Calculated properties

| compound | space group | system | method | remark | result |
|---|---|---|---|---|---|
| Ti5Fe2GeC5 | P4/mmm | - | DFT (r2SCAN) | - | ΔE_f -0.72 eV atom⁻¹ |
| C9H12Br2CuN4O3 | P-1, No. 2 | - | hybrid DFT (HSE06) | - | computed energy band gap 2.66 eV |
| PuSi | F-43m, No. 216 | - | hybrid DFT (HSE06) | not the ground state; without LO-TO splitting | ω_max(Γ) 248 cm-1 |
| Hg5SSeTe3 | R3m, No. 160 | uniaxially strained by +1% along [0001] | SevenNet-l3i5 (machine-learned potential) | - | lowest q = 0 optical phonon frequency ν_opt (minus sign if imaginary) 13.96 cm-1 |
| YbZrSi2O7 | C2, No. 5 | - | DFT (r2SCAN) | - | Zr-site V_zz -5.89 ×10²¹ V/m²; Zr quadrupolar asymmetry parameter η_Q 0.83; Zr quadrupolar coupling magnitude 25.1 MHz; highest zero-field quadrupole resonance frequency of the Zr nuclei 6.83 MHz; Si-site V_zz 1.89 ×10²¹ V/m²; Si quadrupolar asymmetry parameter η_Q 0.76 |
| YAg2 | Imma, No. 74 | - | DFT (r2SCAN) | - | ω_p 4.21 eV; root mean square (RMS) electron velocity on the Fermi surface 4.78 ×10⁵ m/s; product of electrical resistivity ρ and carrier mean free path λ 14.8 ×10⁻¹⁶ Ω m²; lowest plasma frequency ω_p 3.40 eV; Drude plasma energy (maximum over directions) 5.24 eV; electrical resistivity times electron mean free path (ρ·λ) for transport along the best axis 10.1 ×10⁻¹⁶ Ω m² |
| Y3BiO3 | C2/m | - | GW (G₀W₀@r2SCAN) | - | computed E_g (direct) 1.50 eV; quasiparticle weight at the valence band maximum 0.78; quasiparticle renormalization factor Z at the CBM 0.77; computed E_g^SOC 1.02 eV; computed minimum direct band gap with spin-orbit coupling 1.52 eV |
| AgRh5S8 | F-43m, No. 216 | - | DFT (r2SCAN) | - | real permittivity ε′ at 633 nm 10; imaginary permittivity ε″ at 633 nm 13 |